First-principles data

HSE06 + spin-orbit coupling run on As1 Li1 Mo2 O9 [Pmmn], CB electrons finished: Seebeck coefficient at 600 K (doping 1e+18 per cm³) = -734 μV/K, Seebeck coefficient at 600 K (doping 1e+19 per cm³) = -536 μV/K, Seebeck coefficient at 600 K (doping 1e+20 per cm³) = -338 μV/K, Seebeck coefficient at 600 K (doping 1e+21 per cm³) = -146 μV/K
r²SCAN + spin-orbit coupling run on Ag2Hf(PO4)2 [P-3], electrons finished: Seebeck coefficient at 600 K (doping 1e+18 per cm³) = -519 μV/K, Seebeck coefficient at 600 K (doping 1e+19 per cm³) = -323 μV/K, Seebeck coefficient at 600 K (doping 1e+20 per cm³) = -144 μV/K, Seebeck coefficient at 600 K (doping 1e+21 per cm³) = -35 μV/K
r²SCAN + spin-orbit coupling run on orthorhombic zinc silicon nitride [Pna21], CB electrons finished: Seebeck coefficient at 600 K (doping 1e+18 per cm³) = -446 μV/K, Seebeck coefficient at 600 K (doping 1e+19 per cm³) = -253 μV/K, Seebeck coefficient at 600 K (doping 1e+20 per cm³) = -94 μV/K
HSE06 + spin-orbit coupling run on Ba1 F1 Sb1 Se2 [P-1], CB electrons finished: Seebeck coefficient at 600 K (doping 1e+18 per cm³) = -566 μV/K, Seebeck coefficient at 600 K (doping 1e+19 per cm³) = -369 μV/K, Seebeck coefficient at 600 K (doping 1e+20 per cm³) = -186 μV/K, Seebeck coefficient at 600 K (doping 1e+21 per cm³) = -81 μV/K
HSE06 + spin-orbit coupling run on Ca4 O9 Ta2 [P-3c1], hole transport (remark: The holes are so heavy that they may hop rather than move in bands, which the calculation assumes) finished: Seebeck coefficient at 600 K (doping 1e+18 per cm³) = 844 μV/K, Seebeck coefficient at 600 K (doping 1e+19 per cm³) = 646 μV/K, Seebeck coefficient at 600 K (doping 1e+20 per cm³) = 447 μV/K, Seebeck coefficient at 600 K (doping 1e+21 per cm³) = 246 μV/K
r²SCAN + spin-orbit coupling run on Ca3 O7 Ti2 [I4/mmm], hole transport finished: Seebeck coefficient at 600 K (doping 1e+18 per cm³) = 720 μV/K, Seebeck coefficient at 600 K (doping 1e+19 per cm³) = 522 μV/K, Seebeck coefficient at 600 K (doping 1e+20 per cm³) = 326 μV/K, Seebeck coefficient at 600 K (doping 1e+21 per cm³) = 159 μV/K
HSE06 + spin-orbit coupling run on SrHf(BO3)2 [R-3], electrons finished: Seebeck coefficient at 600 K (doping 1e+18 per cm³) = -722 μV/K, Seebeck coefficient at 600 K (doping 1e+19 per cm³) = -524 μV/K, Seebeck coefficient at 600 K (doping 1e+20 per cm³) = -329 μV/K, Seebeck coefficient at 600 K (doping 1e+21 per cm³) = -153 μV/K
HSE06 + spin-orbit coupling run on Na2 O6 Si2 Zn1 [Fdd2], hole transport (remark: The holes are so heavy that they may hop rather than move in bands, which the calculation assumes) finished: Seebeck coefficient at 600 K (doping 1e+18 per cm³) = 870 μV/K, Seebeck coefficient at 600 K (doping 1e+19 per cm³) = 672 μV/K, Seebeck coefficient at 600 K (doping 1e+20 per cm³) = 474 μV/K, Seebeck coefficient at 600 K (doping 1e+21 per cm³) = 275 μV/K
r²SCAN + spin-orbit coupling run on AgCuGeSe3 [Cc], holes (remark: The undoped crystal's own electrons and holes change the coefficient by 10 μV/K or more up to 10¹⁹ per cm³ at 300 K, up to 10²⁰ at 600 K and up to 10²⁰ at 900 K, and the second set's often at heavier doping and lower temperature too. Those values, of which some even have their sign reversed, hang on the gap, and on giving electrons and holes the same relaxation time. r2SCAN usually makes a gap too narrow. HSE06 gives these bands a gap of 0.41 eV) finished: Seebeck coefficient at 600 K (doping 1e+18 per cm³) = -42 μV/K, Seebeck coefficient at 600 K (doping 1e+19 per cm³) = 21 μV/K, Seebeck coefficient at 600 K (doping 1e+20 per cm³) = 219 μV/K, Seebeck coefficient at 600 K (doping 1e+21 per cm³) = 104 μV/K
r²SCAN + spin-orbit coupling run on Ba2 P2 Si1 [P21/c], hole transport (remark: The undoped crystal's own electrons and holes change the coefficient by 10 μV/K or more up to 10¹⁸ per cm³ at 600 K and up to 10¹⁹ at 900 K, and the second set's often at heavier doping and lower temperature too. Those values, of which some even have their sign reversed, hang on the gap, and on giving electrons and holes the same relaxation time. r2SCAN usually makes a gap too narrow. HSE06 gives these bands a gap of 0.80 eV) finished: Seebeck coefficient at 600 K (doping 1e+18 per cm³) = 406 μV/K, Seebeck coefficient at 600 K (doping 1e+19 per cm³) = 369 μV/K, Seebeck coefficient at 600 K (doping 1e+20 per cm³) = 192 μV/K, Seebeck coefficient at 600 K (doping 1e+21 per cm³) = 81 μV/K
r²SCAN + spin-orbit coupling run on Mg6 Si1 Sn2 [Immm], hole transport (remark: The undoped crystal's own electrons and holes change the coefficient by 10 μV/K or more up to 10¹⁸ per cm³ at 300 K, up to 10¹⁹ at 600 K and up to 10²⁰ at 900 K, and the second set's often at heavier doping and lower temperature too. Those values, of which some even have their sign reversed, hang on the gap, and on giving electrons and holes the same relaxation time. r2SCAN usually makes a gap too narrow. HSE06 gives these bands a gap of 0.26 eV) finished: Seebeck coefficient at 600 K (doping 1e+18 per cm³) = -86 μV/K, Seebeck coefficient at 600 K (doping 1e+19 per cm³) = 136 μV/K, Seebeck coefficient at 600 K (doping 1e+20 per cm³) = 188 μV/K, Seebeck coefficient at 600 K (doping 1e+21 per cm³) = 69 μV/K
HSE06 + spin-orbit coupling run on zinc selenogallate (ZnGa2Se4) [P-42m], CB electrons finished: Seebeck coefficient at 600 K (doping 1e+18 per cm³) = -362 μV/K, Seebeck coefficient at 600 K (doping 1e+19 per cm³) = -182 μV/K, Seebeck coefficient at 600 K (doping 1e+20 per cm³) = -94 μV/K
r²SCAN + spin-orbit coupling run on Be1 Cd1 Te2 [Pmn21], CB electrons finished: Seebeck coefficient at 600 K (doping 1e+18 per cm³) = -513 μV/K, Seebeck coefficient at 600 K (doping 1e+19 per cm³) = -318 μV/K, Seebeck coefficient at 600 K (doping 1e+20 per cm³) = -153 μV/K, Seebeck coefficient at 600 K (doping 1e+21 per cm³) = -79 μV/K
HSE06 + spin-orbit coupling run on B1 Cl1 H4 Na2 O4 [P4/nmm], CB electrons finished: Seebeck coefficient at 600 K (doping 1e+18 per cm³) = -492 μV/K, Seebeck coefficient at 600 K (doping 1e+19 per cm³) = -296 μV/K, Seebeck coefficient at 600 K (doping 1e+20 per cm³) = -123 μV/K
r²SCAN + spin-orbit coupling run on rock-salt samarium monobismuthide, hole transport (remark: The undoped crystal's own electrons and holes change the coefficient by 10 μV/K or more up to 10²¹ per cm³ at 300 K, up to 10²¹ at 600 K and up to 10²¹ at 900 K, and the second set's often at heavier doping and lower temperature too. Those values, of which some even have their sign reversed, hang on the overlap, and on giving electrons and holes the same relaxation time. r2SCAN can close a real gap. In the DFT code and without spin-orbit coupling, HSE06 gives these bands no gap) finished: Seebeck coefficient at 600 K (doping 1e+18 per cm³) = -17 μV/K, Seebeck coefficient at 600 K (doping 1e+19 per cm³) = -17 μV/K, Seebeck coefficient at 600 K (doping 1e+20 per cm³) = -16 μV/K, Seebeck coefficient at 600 K (doping 1e+21 per cm³) = 6 μV/K
HSE06 + spin-orbit coupling run on YAuO3 [Pbcm], holes finished: Seebeck coefficient at 600 K (doping 1e+18 per cm³) = 772 μV/K, Seebeck coefficient at 600 K (doping 1e+19 per cm³) = 574 μV/K, Seebeck coefficient at 600 K (doping 1e+20 per cm³) = 376 μV/K, Seebeck coefficient at 600 K (doping 1e+21 per cm³) = 183 μV/K